Q: What does r2SCAN meta-GGA give for SnSe₂ (I-42d, no. 122) (remark: signs depend on the cell's orientation)?
A: The d14 coefficient for second-harmonic generation is 72.0 pm/V.

Q: What does r2SCAN meta-GGA give for D-type Ho₂S₃?
A: The hole mass 13° off [10−1] is 0.85 m0, the effective hole mass parallel to b is 1.1 m0 and the hole mass 17° off [101] is 2.3 m0.